SrZr2TeS3 (#139)
functional: r2SCAN+rVV10
cell volume (Z = 4): 692.2 Å³
volume per atom: 24.72 Å³

BiRhTe (#198)
functional: r²SCAN
conventional cell volume (Z = 4): 283.3 Å³

TiTaC2 (#123)
functional: PBEsol
unit-cell volume: 41.84 Å³
number of atoms in the cell: 4

Nb4CuGa (#97)
functional: MACE-MPA-0 (machine-learned potential)
unit cell volume: 201.9 Å³
number of atoms in the cell: 12

Ga(OH)F2 (Cc)
functional: r2SCAN+rVV10
unit cell volume: 180.2 Å³
number of formula units Z: 4

AlBP2 (#160)
functional: PW91
volume of the conventional unit cell (hexagonal axes): 394.3 Å³
number of atoms in the cell: 24
volume per atom: 16.43 Å³

RbVP2S7 (#5)
functional: r²SCAN
conventional cell volume (Z = 2): 548.0 Å³
volume per atom: 24.91 Å³

RuCoGaGe (#216)
functional: PBEsol
cell volume V (Z = 4): 201.8 Å³

Hf3Si2 (#127)
functional: r²SCAN
unit cell volume: 179.3 Å³
number of formula units Z: 2

CrNi5 (#65)
functional: HISS
remark: doubtful
volume of the unit cell (12 atoms): 156.0 Å³
volume per atom: 13.00 Å³

RbP3C5 (#38)
functional: PBE
cell volume V (18 atoms): 355.8 Å³
volume per atom: 19.77 Å³

Ca2PbTe3 (#164)
functional: PBEsol
unit cell volume: 192.6 Å³
number of atoms in the cell: 6